LDA gives Ga$_2$Mo$_2$C [P6$_3$/mmc] (under uniaxial strain of +1.6% in the [0001] direction, other dimensions fixed) an electronic density of states near the Fermi level (within about 0.2 eV) of 0.418 states/eV per atom.